{"formula": "monoclinic AuTeCl", "sg": "P2₁/m, no. 11", "xc": "r2SCAN+D4", "cell volume V [Å³]": 166.0, "number of formula units Z": 2}
{"formula": "monoclinic H₃TeCCl₃", "sg": "P2₁/c, no. 14", "xc": "rev-vdW-DF2", "unit cell volume [Å³]": 592.7, "number of formula units Z": 4}
{"formula": "tetragonal PuV₄N₄", "sg": "I4/m, no. 87", "xc": "r2SCAN meta-GGA", "unit cell volume (Z = 2) [Å³]": 193.0}
{"formula": "trigonal Al₄V₂O₉", "sg": "P3̄c1, no. 165", "xc": "HSE06 hybrid DFT", "volume of the conventional unit cell [Å³]": 270.6, "number of formula units Z": 2}
{"formula": "tetragonal RhCu₄Al₅", "sg": "P4/m, no. 83", "xc": "r2SCAN+rVV10", "volume of the unit cell [Å³]": 128.7, "number of formula units Z": 1, "volume per atom [Å³]": 12.87}
{"formula": "titanium nitride", "xc": "GGA-PBEsol", "cell volume V [Å³]": 74.33, "number of atoms in the cell": 8}
{"formula": "monoclinic BaPbSe₂", "sg": "C2/c, no. 15", "xc": "r2SCAN meta-GGA", "cell volume V (16 atoms) [Å³]": 546.2, "volume per atom [Å³]": 34.14}
{"formula": "BeZn2Se2Te", "sg": "P3m1", "xc": "r2SCAN meta-GGA", "volume of the unit cell (6 atoms) [Å³]": 136.1}
{"formula": "tetragonal Cd₂MgTe₃", "sg": "I4̄m2, no. 119", "xc": "r2SCAN meta-GGA", "unit cell volume (Z = 2) [Å³]": 417.4}
{"formula": "tetragonal Cs₂Ag₂TiS₄", "sg": "P4₂/mcm, no. 132", "xc": "BEEF-vdW", "cell volume V (18 atoms) [Å³]": 537.7}
{"formula": "trigonal Ca₃Tl₈O₄", "sg": "P3̄m1, no. 164", "xc": "r2SCAN meta-GGA", "unit cell volume (Z = 1) [Å³]": 332.2, "volume per atom [Å³]": 22.15}
{"formula": "Li2PbGeI6", "sg": "P-1", "xc": "r2SCAN meta-GGA", "volume of the unit cell [Å³]": 749.4, "number of atoms in the cell": 20}
{"formula": "monoclinic ordered CaHgZr₀.₅Ti₁.₅O₆", "sg": "P2₁/c, no. 14", "xc": "r2SCAN meta-GGA", "conventional cell volume (40 atoms) [Å³]": 467.6, "volume per atom [Å³]": 11.69}
{"formula": "rhombohedral ordered MgHf₀.₅Ti₀.₅O₃", "sg": "R3, no. 146", "xc": "r2SCAN+rVV10", "unit-cell volume (hexagonal axes, 30 atoms) [Å³]": 320.1}
{"formula": "Fr2Mn2BrCl5", "sg": "Amm2", "xc": "r2SCAN meta-GGA", "remark": "not the ground state", "unit cell volume [Å³]": 615.3, "number of formula units Z": 2}
{"formula": "B27 hafnium monoboride", "xc": "r2SCAN meta-GGA", "unit cell volume [Å³]": 103.3, "number of formula units Z": 4}